- zinc-blende GaAs (F-43m, #216): LDA unit cell volume (8 atoms) 178.6 Å³